DFT results

Crystal	Symmetry	Case	observed	Functional	Remark	Result
TaWMo4	P-3m1	-	-	DFT-PBEsol	-	lowest zone-centre optic mode frequency (negative when imaginary) 152.7 cm⁻¹; phonon-limited basal-plane resistivity at 300 K 4.724 μΩ·cm; c-axis ρe-ph at 300 K 4.405 μΩ·cm; λe-ph 0.272; electron mean free path at 300 K 17.64 nm
Mn2FeGe	F-43m	-	-	DFT-HSE06	doubtful	lowest zone-centre optic mode frequency (negative when imaginary) 137.4 cm⁻¹
CaCu2Sn2	C2/m	-	-	DFT-HSE06	-	lowest zone-centre optic mode frequency (negative when imaginary) 97.18 cm⁻¹
beta-gallia	-	ε_[010] = +2%, uniaxial	unstrained Ga2O3 (β, C2/m): thermal conductivity = 0.2 W/(cm K)	DFT-r2SCAN	-	lowest zone-centre optic mode frequency (negative when imaginary) 110.0 cm⁻¹; orientation-averaged phonon thermal conductivity at 300 K 14.61 W/m·K; isotopically pure lattice thermal conductivity κ_pure at 300 K, averaged over x, y and z 14.73 W/m·K